Simulation summary

| formula | symmetry | method | result |
|---|---|---|---|
| LaNiCuGa2 | P4/nmm | r2SCAN meta-GGA | conventional cell volume (Z = 2) 178.4 Å³ |
| Ba3In2O5Se | P4/mmm | SevenNet-0 (machine-learned potential) | conventional cell volume 218.4 Å³; number of atoms in the cell 11 |
| WIr4Bi | I4/mmm | r2SCAN meta-GGA | conventional cell volume 434.6 Å³; number of formula units Z 4 |
| Ir3Co4 | R3m | GGA-PBEsol | conventional cell volume (hexagonal axes, Z = 3) 257.7 Å³ |